First-principles data

Calculations on tetragonal Pd<sub>4</sub>CuAl<sub>5</sub> (space group P4/mmm, no. 123) with DFT-r2SCAN yield an interband part of Im ε(ω) at a photon energy of 0.5 eV of 88, an interband part of Im ε(ω) at a photon energy of 0.75 eV of 31, an interband part of Im ε(ω) at a photon energy of 1 eV of 14, an interband part of Im ε(ω) at a photon energy of 1.25 eV of 9.0, an interband part of Im ε(ω) at a photon energy of 1.5 eV of 5.8 and an interband part of Im ε(ω) at a photon energy of 2 eV of 5.0. With DFT-r2SCAN, we obtain for monoclinic Ca<sub>3</sub>Pt<sub>4</sub>Ga<sub>7</sub> (space group C2/m, no. 12) an interband part of Im ε(ω) at a photon energy of 3 eV of 9.0 and an interband part of Im ε(ω) at a photon energy of 5 eV of 6.3. With DFT-r2SCAN, we obtain for orthorhombic ScAl<sub>2</sub> (space group Cmmm, no. 65) an interband part of Im ε(ω) at a photon energy of 0.5 eV of 56, an interband part of Im ε(ω) at a photon energy of 0.75 eV of 44, an interband part of Im ε(ω) at a photon energy of 1 eV of 43, an interband part of Im ε(ω) at a photon energy of 1.25 eV of 31, an interband part of Im ε(ω) at a photon energy of 1.5 eV of 30 and an interband part of Im ε(ω) at a photon energy of 2 eV of 22. With DFT-r2SCAN, we obtain for tetragonal ZrRuGa<sub>5</sub> (space group P4/mmm, no. 123) an interband part of Im ε(ω) at a photon energy of 0.5 eV of 59, an interband part of Im ε(ω) at a photon energy of 0.75 eV of 30, an interband part of Im ε(ω) at a photon energy of 1 eV of 19, an interband part of Im ε(ω) at a photon energy of 1.25 eV of 18, an interband part of Im ε(ω) at a photon energy of 1.5 eV of 16 and an interband part of Im ε(ω) at a photon energy of 2 eV of 17. Calculations on orthorhombic Zr<sub>6</sub>RuZn<sub>5</sub> (space group Cmmm, no. 65) with DFT-r2SCAN yield an interband part of Im ε(ω) at a photon energy of 0.5 eV of 58, an interband part of Im ε(ω) at a photon energy of 0.75 eV of 50, an interband part of Im ε(ω) at a photon energy of 1 eV of 44, an interband part of Im ε(ω) at a photon energy of 1.25 eV of 32, an interband part of Im ε(ω) at a photon energy of 1.5 eV of 28 and an interband part of Im ε(ω) at a photon energy of 2 eV of 26. Calculations on tetragonal NbNiRu<sub>2</sub> (space group P4/mmm, no. 123) with DFT-r2SCAN yield an interband part of Im ε(ω) at a photon energy of 3 eV of 26 and an interband part of Im ε(ω) at a photon energy of 5 eV of 10. Calculations on cubic Sc<sub>3</sub>IrO (space group Pm-3m, no. 221) with DFT-r2SCAN yield an interband part of Im ε(ω) at a photon energy of 0.5 eV of 53, an interband part of Im ε(ω) at a photon energy of 0.75 eV of 27, an interband part of Im ε(ω) at a photon energy of 1 eV of 19, an interband part of Im ε(ω) at a photon energy of 1.25 eV of 20, an interband part of Im ε(ω) at a photon energy of 1.5 eV of 9.7 and an interband part of Im ε(ω) at a photon energy of 2 eV of 13. With DFT-r2SCAN, we obtain for cubic MgHfCoIr (space group F-43m, no. 216) an interband part of Im ε(ω) at a photon energy of 0.5 eV of 41, an interband part of Im ε(ω) at a photon energy of 0.75 eV of 34, an interband part of Im ε(ω) at a photon energy of 1 eV of 28, an interband part of Im ε(ω) at a photon energy of 1.25 eV of 20, an interband part of Im ε(ω) at a photon energy of 1.5 eV of 16 and an interband part of Im ε(ω) at a photon energy of 2 eV of 18. With DFT-r2SCAN, we obtain for monoclinic Sr<sub>3</sub>In<sub>2</sub>Sn<sub>2</sub> (space group C2/m, no. 12) an interband part of Im ε(ω) at a photon energy of 3 eV of 13 and an interband part of Im ε(ω) at a photon energy of 5 eV of 5.3. With DFT-r2SCAN, we obtain for tetragonal YSc<sub>2</sub>Ru<sub>2</sub> (space group P4/mbm, no. 127) an interband part of Im ε(ω) at a photon energy of 0.5 eV of 27, an interband part of Im ε(ω) at a photon energy of 0.75 eV of 56, an interband part of Im ε(ω) at a photon energy of 1 eV of 45, an interband part of Im ε(ω) at a photon energy of 1.25 eV of 31, an interband part of Im ε(ω) at a photon energy of 1.5 eV of 32 and an interband part of Im ε(ω) at a photon energy of 2 eV of 22. With DFT-r2SCAN, we obtain for Sc3Au4Zn2Ga2 (space group P-3m1) an interband part of Im ε(ω) at a photon energy of 3 eV of 13 and an interband part of Im ε(ω) at a photon energy of 5 eV of 7.1. With DFT-r2SCAN, we obtain for orthorhombic Sr<sub>3</sub>Pd<sub>2</sub>Zn<sub>9</sub> (space group Immm, no. 71) an interband part of Im ε(ω) at a photon energy of 3 eV of 7.4 and an interband part of Im ε(ω) at a photon energy of 5 eV of 4.2.